The Mössbauer signal from 119Sn nuclei in Ca2CoSn8 [P4/mmm] was studied in r2SCAN, where its average Mössbauer isomer shift (IS) referenced to CaSnO3 or SnO2 equals 2.44 mm/s. The 119Sn Mössbauer spectrum of Ca3Pd4Sn4 [Immm] was studied in r2SCAN, where its average Mössbauer isomer shift (IS) referenced to CaSnO3 or SnO2 equals 1.88 mm/s.